1. V(OH)Cl in R3m, no. 160: r2SCAN+U+rVV10 formation energy relative to the convex hull 42 meV/atom, mass density 3.29 g cm⁻³
2. KNa2LaBr6 in R3: r2SCAN+rVV10 shifted to the HSE06 gap long-wavelength index of refraction 1.69, ε_inf 2.85, n at 589 nm 1.72, birefringence in the long-wavelength limit 0.004, double refraction for 589 nm light 0.004, Abbe number 37
3. BaSi7P10 in P1, interstitial P: r2SCAN with HSE06 band edges (remark: further charges may be stable) triple donor level (3+/2+) above E_v 0.61 eV, triple donor level (3+/2+) below E_c 0.77 eV, double donor level (2+/+) above E_v 0.78 eV, double donor level (2+/+) below E_c 0.60 eV, donor level (+/0) above E_v 1.35 eV, donor ionization energy (+/0) 0.03 eV
4. Hf3Cu2AgS8 in R-3m: PBEsol single-crystal elastic constant C33 129.8 GPa, single-crystal elastic constant C44 10.81 GPa, ν_VRH 0.388, isotropic aggregate V_P 4.347 km/s, isotropic aggregate V_S 1.857 km/s, Debye temperature from elastic constants 232.5 K
5. Rb2CuCdF6 in P4/mmm, no. 123: r²SCAN electron mass m* in the basal (ab) plane 20 m₀, electron effective mass m_e* along the c direction 31 m₀
6. a-C47Si46H7 (ρ = 2.418 g/cm³): r2SCAN+rVV10 (remark: a learned potential made the glass; the glass is under strong stress) harmonic vibrational heat capacity per unit mass at 100 K 0.179 J/g·K, harmonic vibrational heat capacity per unit mass at 150 K 0.358 J/g·K, harmonic vibrational heat capacity per unit mass at 200 K 0.528 J/g·K, harmonic vibrational heat capacity per unit mass at 250 K 0.673 J/g·K, harmonic vibrational heat capacity per unit mass at 300 K 0.790 J/g·K, harmonic vibrational heat capacity per unit mass at 400 K 0.956 J/g·K
7. MgZn2P2 in P-3m1, no. 164, (11-20) face, 9.8 Å thin film: HISS calculated energy gap 1.52 eV
8. YRhTeO6 in P-31c, no. 163, T/K = 300: r²SCAN a-axis κ_ph within one 100 nm crystallite 9.1 W/(m·K), lattice thermal conductivity along the b axis within a single 100 nm grain 9.1 W/(m·K), κ_L along c in a single 100 nm grain 5.8 W/(m·K)
9. LaMg2(111) on top of BaNiO3(10-10): r2SCAN+rVV10 shortest distance across the interface 2.02 angstrom, interfacial dipole 0.44 eV
10. AgGeSbO5 in C2/c, Ge on Sb's site: r2SCAN with HSE06 band edges (remark: further charges may be stable) zero-phonon line energy E_ZPL for capture of an electron by the defect with charge 0 0.91 eV, Franck–Condon relaxation energy on electron trapping by the 0 charge state 0.74 eV, avg. phonon energy (e⁻ capture at q = 0) 55 meV, Huang–Rhys factor (lower bound) for electron capture in the 0 charge state 13.5, classical electron capture barrier for charge state 0 0.01 eV
11. AgRhCuSi in F-43m, no. 216: PET-MAD-S 1.6 (machine-learned potential) lowest zone-center optical phonon frequency (negative if imaginary) 142.8 cm⁻¹
12. CsNaZn2Sb2 in P-3m1: HSE06 calculated energy gap 1.25 eV
13. CePu2H8 in Immm, no. 71: r²SCAN Pu–H nearest-neighbor distance 2.29 angstrom, Ce–H nearest-neighbor distance 2.33 angstrom, H–H nearest-neighbor distance 2.34 angstrom
14. SrNiO3 in P63cm: r2SCAN+U mass density 5.36 g cm⁻³, energy relative to the most stable decomposition products -49 meV/atom
15. V2P in Pnma, P and V on each other's sites, charge: 0: r²SCAN defect formation energy E_form of a closely spaced antisite pair 4.53 eV
16. C10H15N3O8 in P1, no. 1: r2SCAN+rVV10 elastic stiffness C11 41.0 GPa, elastic stiffness C12 31.8 GPa, elastic stiffness C13 20.9 GPa, elastic stiffness C22 72.5 GPa, elastic stiffness C23 23.8 GPa, elastic stiffness C33 32.8 GPa